Simulation summary

r²SCAN+U run on ZnNiTiO4 (space group P4122) finished: E(VB) − E(VB−1) in the spin channel of the valence-band maximum = 0.00 eV
r2SCAN meta-GGA run on Ag2 Cl6 Cu1 Na1 (space group No. 1) finished: E(VB) − E(VB−1) in the spin channel of the valence-band maximum = 0.12 eV
r2SCAN meta-GGA run on Ba1 O4 Ru1 (space group No. 14) finished: E(VB) − E(VB−1) in the spin channel of the valence-band maximum = 0.00 eV
r2SCAN meta-GGA run on Fr3Am(PO4)2 (space group P-3m1) finished: E(VB) − E(VB−1) in the spin channel of the valence-band maximum = 0.00 eV
r2SCAN meta-GGA run on Cu2 Mg1 O8 V2 (space group No. 12) finished: E(VB) − E(VB−1) in the spin channel of the valence-band maximum = 0.13 eV
r²SCAN+rVV10 run on In1 Mn1 Sc1 Te3 (space group No. 63) finished: E(VB) − E(VB−1) in the spin channel of the valence-band maximum = 0.19 eV
r²SCAN+U run on Ca1 Mn8 O16 (space group No. 7) finished: E(VB) − E(VB−1) in the spin channel of the valence-band maximum = 0.00 eV
r²SCAN+U run on Mn1 Na1 O4 V1 (space group No. 62) finished: E(VB) − E(VB−1) in the spin channel of the valence-band maximum = 0.00 eV
r²SCAN+U run on MnSnO3 (space group R3c) finished: E(VB) − E(VB−1) in the spin channel of the valence-band maximum = 0.02 eV
r²SCAN+U run on Dy5 O12 V2 (space group No. 2) finished: E(VB) − E(VB−1) in the spin channel of the valence-band maximum = 1.01 eV
r²SCAN+U run on FeAsO4 (space group P-1) finished: E(VB) − E(VB−1) in the spin channel of the valence-band maximum = 0.00 eV
r²SCAN+U run on SrGeVO5 (space group C2/c) finished: E(VB) − E(VB−1) in the spin channel of the valence-band maximum = 0.01 eV
r2SCAN meta-GGA run on As2 Mn2 Sr1 (space group No. 139) finished: E(VB) − E(VB−1) in the spin channel of the valence-band maximum = 0.20 eV
r2SCAN meta-GGA run on Cu1 F3 Tl1 (space group No. 140) finished: E(VB) − E(VB−1) in the spin channel of the valence-band maximum = 0.00 eV
r2SCAN meta-GGA run on Ac2 O8 Pu1 Tl1 (space group No. 10) finished: E(VB) − E(VB−1) in the spin channel of the valence-band maximum = 0.12 eV
r²SCAN+U run on As2 Fe1 O8 Y1 (space group No. 119) finished: E(VB) − E(VB−1) in the spin channel of the valence-band maximum = 0.00 eV